Computed values

Y4VP2Se (space group No. 10) by MACE-MPA-0 (machine-learned potential) (remark: without LO-TO splitting) => highest zone-center phonon frequency 280 cm⁻¹